{"compound": "Na2In2GeS6", "space_group": "Cc", "method": "DFT-r2SCAN", "net magnetisation [μB per formula unit]": 0.00}